| Formula | Symmetry | Theory | Result |
|---|---|---|---|
| Sr2Bi2ZnTi3O12 | Pc | r2SCAN | cell volume V 512.4 Å³; number of formula units Z 2; volume per atom 12.81 Å³ |
| Mg3CdO4 | P4/mmm | r2SCAN | unit-cell volume 84.17 Å³; number of formula units Z 1 |
| double perovskite Ca2LaTaO6 | - | r2SCAN | unit cell volume (Z = 2) 279.0 Å³; volume per atom 13.95 Å³ |
| Ca3Al2Si3O12 | Ia-3d | HSE06+D3 | volume of the unit cell (Z = 8) 1624 Å³; volume per atom 10.15 Å³ |
| LuAg2 | I4/mmm | B3LYP | cell volume 128.8 Å³; number of atoms in the cell 6 |
| CaYO2Cl | C2/m | SevenNet-l3i5 (machine-learned potential) | conventional cell volume (20 atoms) 389.1 Å³; volume per atom 19.46 Å³ |
| LaRu2P2 | Fmmm | PET-OMat-S (machine-learned potential) | volume of the conventional unit cell (Z = 4) 356.1 Å³ |
| Zr5Mo2Ge2C6 | P63/mmc | r2SCAN | unit cell volume (Z = 2) 409.8 Å³ |
| Cu15Mg8CrO32 | C2/m | r²SCAN+U | volume of the conventional unit cell 1228 Å³; number of atoms in the cell 112 |
| VPt | P4/nmm | r2SCAN | conventional cell volume 57.93 Å³; number of atoms in the cell 4; volume per atom 14.48 Å³ |
| HgZnSeTe | Pmm2 | PBE+D3 | unit cell volume 114.8 Å³; number of atoms in the cell 4 |
| W2SSe3 | P3m1 | GFN1-xTB (tight binding) | unit cell volume 109.9 Å³; number of atoms in the cell 6 |
| K2Tl8Se5 | I422 | r²SCAN+rVV10 | unit cell volume 931.8 Å³; number of formula units Z 2 |
| zinc-blende SiGe | - | PET-MAD-S 1.6 (machine-learned potential) | unit-cell volume 171.3 Å³; number of formula units Z 4 |
| TlY3N2 | P63/mmc | r2SCAN | unit cell volume (Z = 2) 227.5 Å³ |
| Ca6SnO8 | Fm-3m | r²SCANh | conventional cell volume 859.2 Å³; number of formula units Z 4 |
| CsZn4P2As | P4/mmm | PBEsol | unit cell volume 170.9 Å³; number of atoms in the cell 8; volume per atom 21.36 Å³ |
| CoNi3Si8 | Pm-3m | PBEsol | unit-cell volume 153.6 Å³; number of formula units Z 1; volume per atom 12.80 Å³ |
| NiAs2O6 | P-31m | RPBE | conventional cell volume (Z = 1) 95.62 Å³; volume per atom 10.62 Å³ |
| NbSn2 | Fddd | PBE | unit cell volume (48 atoms) 1095 Å³; volume per atom 22.82 Å³ |
| Hf3C2O | C2/m | r2SCAN | unit cell volume 294.7 Å³; number of atoms in the cell 24 |
| CsTlTaCl6 | P3m1 | LDA | volume of the conventional unit cell (Z = 1) 228.5 Å³; volume per atom 25.38 Å³ |
| GaP3N6 | P21 | r²SCAN+rVV10 | volume of the unit cell (Z = 2) 216.2 Å³ |
| Ni2AuSn | Fm-3m | r2SCAN | volume of the conventional unit cell 230.9 Å³; number of formula units Z 4; volume per atom 14.43 Å³ |
| K2SiS3 (potassium metathiosilicate) | C2/m | PBEsol | volume of the conventional unit cell (24 atoms) 641.9 Å³ |
| In4GaAs5 | I-4 | mBEEF | unit-cell volume 549.1 Å³; number of atoms in the cell 20; volume per atom 27.46 Å³ |
| Ta2Ir2GaAs | I-42d | HSE06 | cell volume V (Z = 4) 427.0 Å³ |
| AlBNP | P-6m2 | RPBE+D3 | volume of the unit cell 58.07 Å³; number of formula units Z 1 |
| Zr4N4At3I | Fmm2 | rev-vdW-DF2 | unit-cell volume 1205 Å³; number of atoms in the cell 48; volume per atom 25.10 Å³ |
| K2Mn3Se4 | Ibam | r²SCAN+rVV10 | cell volume V (Z = 4) 927.0 Å³; volume per atom 25.75 Å³ |
| WMnO4 | Cmmm | PBEsol | volume of the unit cell (Z = 2) 127.9 Å³ |
| SnS2 (tin disulfide) | Fd-3m | PBEsol | unit-cell volume 1106 Å³; number of formula units Z 16 |